{"formula": "ZnCo", "sg": "P4/mmm", "xc": "r²SCAN", "Co 3d contribution to N(EF) in states per eV per Co atom": 0.97, "Zn 3d contribution to N(EF) in states per eV per Zn atom": 0.009}